Computed values

[r²SCAN] Pd₆Ge₂As in P6̄2m, hexagonal: bulk modulus = 162 GPa
[r²SCAN] TmFe6Ga6 in Immm: bulk modulus = 130 GPa